{"compound": "KLiZrO3", "space_group": "Cmcm", "method": "hybrid DFT (HSE06)", "theoretical band gap E_g [eV]": 5.27}